Formula	Symmetry	Theory	Density [g/cm³]	Energy above competing phases [meV/atom]	Cohesive energy [eV/atom]	States at Fermi level [per eV per atom]
Sc2TiPt3	P4/mmm	r2SCAN+rVV10	11.79	73	6.42	0.71